Simulation summary

According to r2SCAN meta-GGA, YPt6Zn (P4/mmm) has an occupation n_4d per Y atom of 2.3, an occupied Y 4d band center relative to the Fermi level of -3.30 eV, an occupation n_5d per Pt atom of 9.0, an occupied Pt 5d band center relative to the Fermi level of -3.18 eV, an occupation n_3d per Zn atom of 10 and an occupied Zn 3d band center relative to the Fermi level of -7.06 eV.
At the r2SCAN meta-GGA level, Ag15In4Sb (P4/mmm) shows an occupation n_4d per Ag atom of 9.8, an occupied Ag 4d band center relative to the Fermi level of -5.06 eV, an occupation n_5s per In atom of 1.4, an occupied In 5s band center relative to the Fermi level of -5.96 eV, an occupation n_5p per In atom of 2.5 and an occupied In 5p band center relative to the Fermi level of -3.36 eV.
According to r2SCAN meta-GGA, Mg3NiAl3Ge2 (P-62m) has an occupation n_3d per Ni atom of 9.0, an occupied Ni 3d band center relative to the Fermi level of -2.25 eV, an occupation n_3p per Al atom of 2.5, an occupied Al 3p band center relative to the Fermi level of -3.90 eV, an occupation n_4s per Ge atom of 1.5 and an occupied Ge 4s band center relative to the Fermi level of -8.68 eV.
According to r2SCAN meta-GGA, LaAg2F11 (Ibam) has an occupation n_4d per Ag atom of 8.8, a mean energy of the filled silver 4d states measured from the valence band edge of -3.79 eV, an occupation n_5d per La atom of 0.8, a mean energy of the filled lanthanum 5d states measured from the valence band edge of -3.91 eV, an occupation n_4f per La atom of 0.2 and a mean energy of the filled lanthanum 4f states measured from the valence band edge of -3.08 eV.
At the r2SCAN+rVV10 level, CuNb4Se8 (C2/m) shows an occupation n_3d per Cu atom of 9.7, an occupied Cu 3d band center relative to the Fermi level of -2.59 eV, an occupation n_4d per Nb atom of 4.1, an occupied Nb 4d band center relative to the Fermi level of -2.69 eV, an occupation n_4p per Se atom of 4.4 and an occupied Se 4p band center relative to the Fermi level of -3.31 eV.
According to r2SCAN meta-GGA, La2Rh3PdSb4 (P-4m2) has an occupation n_4d per Pd atom of 9.3, an occupied Pd 4d band center relative to the Fermi level of -3.33 eV, an occupation n_5s per Sb atom of 1.5, an occupied Sb 5s band center relative to the Fermi level of -10.13 eV, an occupation n_5p per Sb atom of 3.3 and an occupied Sb 5p band center relative to the Fermi level of -3.72 eV.
At the r2SCAN meta-GGA level, La2Au12Al7 (P-6) shows an occupation n_5d per La atom of 2.2, an occupied La 5d band center relative to the Fermi level of -2.87 eV, an occupation n_4f per La atom of 0.2, an occupied La 4f band center relative to the Fermi level of -2.34 eV, an occupation n_5d per Au atom of 9.6 and an occupied Au 5d band center relative to the Fermi level of -5.33 eV.
At the r2SCAN meta-GGA level, Ni6B2P (Immm) shows an occupation n_3d per Ni atom of 8.8, an occupied Ni 3d band center relative to the Fermi level of -2.43 eV, an occupation n_2p per B atom of 2.8, an occupied B 2p band center relative to the Fermi level of -5.57 eV, an occupation n_3p per P atom of 3.7 and an occupied P 3p band center relative to the Fermi level of -6.28 eV.
According to r2SCAN meta-GGA, tetragonal Mn3Ge (I4/mmm) has an occupation n_3d per Mn atom of 5.8, an occupied Mn 3d band center relative to the Fermi level of -2.80 eV, an occupation n_4s per Ge atom of 1.5, an occupied Ge 4s band center relative to the Fermi level of -10.04 eV, an occupation n_4p per Ge atom of 3.4 and an occupied Ge 4p band center relative to the Fermi level of -4.38 eV.
At the r2SCAN meta-GGA level, Ca6Au2P (P21/c) shows an occupation n_5d per Au atom of 9.9, an occupied Au 5d band center relative to the Fermi level of -4.67 eV, an occupation n_3p per P atom of 5.0 and an occupied P 3p band center relative to the Fermi level of -2.47 eV.
At the r2SCAN meta-GGA level, La2Mg4PdAg (Amm2) shows an occupation n_5d per La atom of 2.7, an occupied La 5d band center relative to the Fermi level of -1.64 eV, an occupation n_4f per La atom of 0.1, an occupied La 4f band center relative to the Fermi level of -1.34 eV, an occupation n_4d per Pd atom of 9.5 and an occupied Pd 4d band center relative to the Fermi level of -3.32 eV.
According to r2SCAN meta-GGA, Nb2Ru5ZnB2 (P4/mbm) has an occupation n_4d per Nb atom of 3.9, an occupied Nb 4d band center relative to the Fermi level of -2.83 eV, an occupation n_4d per Ru atom of 7.3, an occupied Ru 4d band center relative to the Fermi level of -2.80 eV, an occupation n_3d per Zn atom of 9.9 and an occupied Zn 3d band center relative to the Fermi level of -6.97 eV.